- Cu₂SiSnTe₄ (Fmm2): r2SCAN+rVV10 unit cell volume 907.5 Å³, number of formula units Z 4, volume per atom 28.36 Å³
- cubic Laves phase Fe₂Zr: PBE unit cell volume 354.4 Å³, number of atoms in the cell 24
- InSbTeO6 (P312): MACE-MPA-0 (machine-learned potential) unit cell volume 149.2 Å³, number of formula units Z 1
- Sb₂Se₂Te (R3m): HSE06+D3 unit cell volume (hexagonal axes, 15 atoms) 403.6 Å³
- BiSbTe2Se (R-3m): r2SCAN+D4 cell volume V (hexagonal axes, Z = 6) 962.7 Å³, volume per atom 32.09 Å³
- CuLi₂Se₄Ta (P-42m): HSE06 volume of the unit cell (8 atoms) 226.2 Å³
- Ga₂IrMn₂Ni₃ (P-4m2): PBEsol (remark: doubtful: it relaxed to a cell whose proportions differ from the given one's by over 8%) cell volume V 98.03 Å³, number of formula units Z 1, volume per atom 12.25 Å³
- BaAuH (R-3m): r2SCAN unit cell volume (hexagonal axes) 463.5 Å³, number of formula units Z 6, volume per atom 25.75 Å³
- AsGe₈Mg₁₆N₃₁Sn₈ (P1): HSEsol unit-cell volume 819.2 Å³, number of formula units Z 1, volume per atom 12.80 Å³
- AuIn2 (Fm-3m): SevenNet-0 (machine-learned potential) cell volume (12 atoms) 299.4 Å³, volume per atom 24.95 Å³
- VCr3S6 (R-3): HISS (remark: not the ground state) volume of the unit cell (hexagonal axes, 30 atoms) 532.4 Å³
- AlPd₈Sb₂ (C2/m): r2SCAN volume of the unit cell 358.2 Å³, number of formula units Z 2, volume per atom 16.28 Å³
- BeCd₄Te₅ (I-4): r2SCAN+rVV10 unit-cell volume (20 atoms) 633.2 Å³
- lithium metaarsenate (Pnma): r2SCAN unit cell volume 168.6 Å³, number of atoms in the cell 20, volume per atom 8.430 Å³
- BaCl₂F₂Sr (R-3m): PET-MAD-S 1.6 (machine-learned potential) unit cell volume (hexagonal axes) 460.4 Å³, number of formula units Z 3, volume per atom 25.58 Å³
- Co₃Pd₂Si₁₀ (C2/m): PBEsol cell volume V 410.7 Å³, number of formula units Z 2
- AlAuB₇Ru₃ (Pm): PET-MAD-S 1.6 (machine-learned potential) volume of the conventional unit cell (Z = 1) 123.2 Å³
- CuF (F-43m): HSEsol cell volume V (8 atoms) 109.1 Å³
- tetragonal silicon disulfide (I-42d): SevenNet-l3i5+D3(BJ) (machine-learned potential) volume of the unit cell 256.0 Å³, number of atoms in the cell 12
- Ag₂Cu (I4/mcm): vdW-DF-C09 unit cell volume (Z = 4) 185.1 Å³
- In2O3 (Pbcn): optB86b-vdW unit cell volume 251.6 Å³, number of formula units Z 4, volume per atom 12.58 Å³
- Ti8W2Os (C2/m): r2SCAN unit cell volume 356.8 Å³, number of formula units Z 2
- GeN (Pnnm): r2SCAN volume of the conventional unit cell 117.8 Å³, number of atoms in the cell 8
- YAgO2 (P63/mmc): HSE06 cell volume V (Z = 2) 114.3 Å³